DFT results

PuO₂(OH)₂ (space group C2/m) | r²SCAN+rVV10 shifted to the HSE06 gap | RI (long-wavelength limit): 1.97 | ε_inf: 3.88 | refractive index at a wavelength of 589 nm: 2.03 | zero-frequency electronic birefringence Δn(0): 0.302 | birefringence (λ = 589 nm): 0.280 | Abbe's number: 20
BaInF6 (space group P2/c) | r²SCAN shifted to the HSE06 gap | RI (long-wavelength limit): 1.61 | ε_inf: 2.60 | refractive index at a wavelength of 589 nm: 1.67 | zero-frequency electronic birefringence Δn(0): 0.294 | birefringence (λ = 589 nm): 0.404 | Abbe's number: 9.9